Computed values

Compound, Symmetry, System, Method, Remark, Mean electron mass [electron masses]
Fr2KAt3, No. 164, -, r²SCAN+rVV10, -, 0.28
InAl5P2As4, No. 156, (0001) plane strained biaxially by -1.5%, r2SCAN, -, 0.33
rubidium chromate, No. 62, -, r2SCAN, -, 9.70
C12H10Ho2O16, No. 2, -, r²SCAN+rVV10, -, 6.00
Sr2NbN3, No. 15, -, r2SCAN, -, 2.10
CsScS2, No. 194, -, PBEsol, -, 0.52
Ag3PS3, No. 15, -, r2SCAN, -, 0.83
Cd5Hg2S6Se, No. 44, -, r2SCAN, -, 0.10
RbPtO6I, No. 163, -, PBEsol, doubtful, 1.16
RaAm(PO4)2, No. 15, -, r2SCAN, -, 5.80
PbGe2Cl6, No. 12, under uniaxial strain of -3% in the [100] direction, r²SCAN+rVV10, -, 0.52
molybdenum ditelluride, No. 187, "atomically thin sheet, 1-layer", EV93, -, 0.54